formula  space group  theory  result
KInP2O7  P21/c  r2SCAN  √⟨u²⟩ per Cartesian component for K at 298 K 0.152 Å; √⟨u²⟩ per Cartesian component for In at 298 K 0.080 Å; √⟨u²⟩ per Cartesian component for P at 298 K 0.086 Å; √⟨u²⟩ per Cartesian component for O at 298 K 0.124 Å
MnSr3As3  Pnma  r2SCAN+rVV10  √⟨u²⟩ per Cartesian component for Sr at 298 K 0.107 Å; √⟨u²⟩ per Cartesian component for Mn at 298 K 0.100 Å; √⟨u²⟩ per Cartesian component for As at 298 K 0.104 Å
tetragonal KHF2  -  r2SCAN  √⟨u²⟩ per Cartesian component for K at 298 K 0.136 Å; √⟨u²⟩ per Cartesian component for H at 298 K 0.167 Å; √⟨u²⟩ per Cartesian component for F at 298 K 0.151 Å
ScFeMgO4  Imma  r2SCAN+U  √⟨u²⟩ per Cartesian component for Mg at 298 K 0.071 Å; √⟨u²⟩ per Cartesian component for Fe at 298 K 0.062 Å; √⟨u²⟩ per Cartesian component for Sc at 298 K 0.064 Å; √⟨u²⟩ per Cartesian component for O at 298 K 0.070 Å